Compound; Space group; Case; Theory; Remark; Result
Zn₂Sn₂AsP₃; C2, #5; -; DFT (r2SCAN); -; lattice thermal conductivity in its best direction at 300 K by the Boltzmann equation in r2SCAN 27.11 W/(m K)
CrFeSb (chromium iron antimonide); F4̄3m, #216; -; r2SCAN with spin–orbit coupling; -; "orbital moments (spins along a, Cr) -0.007 μB; orbital moments (spins along a, Fe) 0.065 μB"
InSbSe₄; P2/m, #10; -; HSE06 with spin–orbit coupling; -; "undoped Seebeck coefficient (300 K) -43 μV/K; undoped Seebeck coefficient (600 K) -26 μV/K; undoped Seebeck coefficient (900 K) -35 μV/K"
Na(H₃PO₄)(HSO₄); P2₁, #4; -; hybrid DFT (HSE06); -; "calculated least direct gap 7.85 eV; calculated band gap with spin-orbit coupling 7.85 eV"
intermetallic BaCaSn₂; Cmcm, #63; -; DFT (r2SCAN); -; "unscreened plasma energy of free electrons 1.82 eV; least unscreened plasma energy over polarisations 1.69 eV; lowest plasmon 11.37 eV; sunlight absorbed by an opaque piece 57 %; daylight through a 10 nm film 23 %; width of hyperbolic range 0.00 eV"
Cr2NiRu; P4/mmm; -; DFT (r2SCAN); -; states at the Fermi level 1.08 per eV per atom
ZnMo₂O₄ (zinc molybdenum oxide); Fd3̄m, #227; at 300 K; r2SCAN+U; -; "median free path (heat carriers) 130 nm; median speed (heat carriers) 3.0 km/s; median lifetime (heat carriers) 36 ps"
Ni₉Ge₂Sb; P4/mmm, #123; -; DFT (r2SCAN); -; "interband ε2 (0.5 eV) 24; interband ε2 (0.75 eV) 30; interband ε2 (1 eV) 66; interband ε2 (1.25 eV) 68; interband ε2 (1.5 eV) 52; interband ε2 (2 eV) 24"
Ca₂LaInN (calcium lanthanum indium nitride); P4/mmm, #123; -; r2SCAN+rVV10; -; volume 24.7 Å³ per atom
Y2CuZn7; P-4m2; -; DFT (r2SCAN); -; "states at the Fermi level per eV per atom of its element (Y 4d) 1.25; states at the Fermi level per eV per atom of its element (Cu 3d) 0.11; states at the Fermi level per eV per atom of its element (Zn 3d) 0.011"
SrIr₂P₂ (strontium iridium phosphide); P3₂21, #154; -; DFT (r2SCAN); -; "electron mass (in the ab plane) 1.0 m_e; electron mass (along c) 0.51 m_e"
BiAs₃S₂Te₄; R3m, #160; -; HSE06+D3(BJ); -; mean electron mass 0.11 electron masses
Gd₂GeB₂O₈; Pbcn, #60; -; DFT (r2SCAN); -; "mean on site force constant (Gd) 217 N/m; mean on site force constant (Ge) 609 N/m; mean on site force constant (B) 476 N/m; mean on site force constant (O) 307 N/m"
V₄InZnC₂ (vanadium indium zinc carbide); P6̄m2, #187; -; WC; -; density of states within about 0.2 eV of the Fermi level 0.484 states/eV per atom
(0 1 0)-oriented intermetallic Ca₂Au₃Ga₂ surface; Cmcm, #63; -; DFT (r2SCAN); -; surface energy 0.86 J/m²
intermetallic TaNb₂Rh; P4₂/mmc, #131; -; DFT (r2SCAN); -; "unscreened plasma energy of free electrons 3.83 eV; lowest plasmon 10.46 eV; plasmonic quality −ε1/ε2 at 633 nm 0.12; sunlight absorbed by an opaque piece 33 %; daylight through a 10 nm film 11 %; width of hyperbolic range 0.00 eV"
Zr₀.₆₅Ba₀.₁₉Ti₀.₁₆O₁.₈₁ glass; -; -; r2SCAN+rVV10; a learned potential made the glass; density 5.20 g/cm³
Sc₃GaO (scandium gallium oxide); P6₃/mmc, #194; -; DFT (r2SCAN); -; net moment 0.26 μB per atom
Al₀.₅₅Si₀.₄₅OxNy glass (N/(N+O) = 0.06); -; -; r2SCAN+rVV10; a learned potential made the glass; "mean Born charge (Al) 2.74 e; mean Born charge (N) -1.99 e; mean Born charge (O) -1.73 e; mean Born charge (Si) 3.16 e"
Y₄Hf₃ZrP₄ (yttrium hafnium zirconium phosphide); C2/m, #12; -; hybrid DFT (HSE06); -; density of states within about 0.4 eV of the Fermi level 0.697 states/eV per atom
AuInS (gold indium sulfide); P2₁/c, #14; F replacing S (F_S); r2SCAN with HSE06 band edges; -; "transition level above valence band (+1/0) 1.37 eV; transition level below conduction band (+1/0) 0.02 eV"
Ag2BeSnSe4; I-4; temperature: 300, grain: 20; r2SCAN+rVV10; -; lattice thermal conductivity along c at 300 K by the Boltzmann equation in r2SCAN 0.58 W/(m K)
intermetallic Au₂Cu; I4/mmm, #139; -; DFT (PBEsol); -; volume 15.2 Å³ per atom
LaScGe₃ (lanthanum scandium germanide); P6₃/mmc, #194; -; DFT (r2SCAN); -; "plasma frequency 3.37 eV; rms Fermi velocity 4.66 ×10⁵ m/s; resistivity times mean free path 22.8 ×10⁻¹⁶ Ω m²; lowest plasma frequency 3.16 eV; highest plasma frequency 3.76 eV; resistivity times mean free path along best axis 17.3 ×10⁻¹⁶ Ω m²"
Ba2In2O5; I-42m; -; DFT (r2SCAN); -; "strongest Raman line 506 cm-1; strongest Raman line percent of area 39; strongest Raman line efficiency 320 ×10⁻⁹ per cm per sr; total Raman efficiency 810 ×10⁻⁹ per cm per sr; mean electronic permittivity 4.14"
ZrAl2Ge2; Cmcm; -; DFT (r2SCAN); -; "interband ε2 (3 eV) 29; interband ε2 (5 eV) 8.2"
Cu2BeSnS4; I-42m; -; HSE06 with spin–orbit coupling; -; "undoped conductivity over relaxation time (a, 600 K) 7.4e-05 ×10¹⁸ per Ω m s; undoped conductivity over relaxation time (a, 900 K) 0.0066 ×10¹⁸ per Ω m s; undoped conductivity over relaxation time (c, 600 K) 4.2e-05 ×10¹⁸ per Ω m s; undoped conductivity over relaxation time (c, 900 K) 0.0032 ×10¹⁸ per Ω m s"
LaMg2NbN4; Pmn21; Li on Mg's site; r2SCAN with HSE06 band edges; further charges may be stable; "unpaired electrons (charge +1) 0.00; unpaired electrons (charge 0) 1; unpaired electrons (charge -1) 0.00"
Zr₆CBi; R3̄, #148; -; DFT (r2SCAN); -; "interband ε2 (0.5 eV) 57; interband ε2 (0.75 eV) 46; interband ε2 (1 eV) 36; interband ε2 (1.25 eV) 26; interband ε2 (1.5 eV) 27; interband ε2 (2 eV) 21"
intermetallic ScNi₂Cu₄; I4/mmm, #139; -; DFT (r2SCAN); -; "width of hyperbolic range 0.00 eV; mean interband ε2 from 800 to 2500 nm 55"
Ag2NiF4; Pbam; (010) surface; DFT (r2SCAN); -; surface energy 0.45 J/m²
Mg₂Rh₄GaGe (magnesium rhodium gallium germanide); P4/mmm, #123; -; DFT (r2SCAN); -; calculated band gap 0.00 eV